Computed values

r2SCAN+rVV10 gives rhombohedral FTeV [R-3m] a total magnetic moment of 0.00 μB per formula unit.